Computed values

## Cu₂HfSi₂S₆ (C2)
DFT-r2SCAN results
unit-cell volume (Z = 2): 432.5 Å³

## RbIn4Bi3 (P4/mmm)
r2SCAN+rVV10 results
unit-cell volume: 271.8 Å³
number of formula units Z: 1